Computed values

DFT-r2SCAN run on tetragonal In3 Mn1 Ti4 (space group P4/mmm) finished: average volume per atom = 18 Å³/atom
r2SCAN+U run on rhombohedral Cl18 Nb6 Rb2 V1 (space group R-3), at 300 kelvin finished: lattice thermal conductivity along the a axis within a single 100 nm grain = 0.86 W/(m K), single-grain lattice thermal conductivity κ_l (b axis, 100 nm grain) = 0.86 W/(m K), phonon thermal conductivity in the c direction inside one 100 nm grain = 0.95 W/(m K)
DFT-r2SCAN run on orthorhombic Al1 La1 (space group Cmcm) finished: bulk modulus B = 54 GPa
DFT-HSE06 run on Pb4SbBr5 (space group C2/m) finished: m_e* = 0.22 m0
DFT-HSE06 run on tetragonal Ge1 In2 S1 (space group I-42d) finished: HSE06 Young's modulus = 62 GPa, G_HSE06 = 24 GPa, elastic bulk modulus = 51.3 GPa
DFT-r2SCAN run on monoclinic As4 Ca3 Rh2 (space group C2/m) finished: g(E_F) = 0.34 per eV per atom
DFT-HSE06 run on Ag2AlGaO4 (space group R-3m), 1 + 1 superlattice (remark: doubtful) finished: harmonic average of the effective mass of holes over crystal directions = 0.750 m0
r2SCAN+U run on rhombohedral Bi2 Fe1 O6 Y1 (space group R3) finished: elastic constant C11 = 159 GPa, elastic constant C12 = 104 GPa, elastic constant C13 = 33.4 GPa, elastic constant C33 = 104 GPa, elastic constant C44 = 28.4 GPa, elastic constant C14 = 12.2 GPa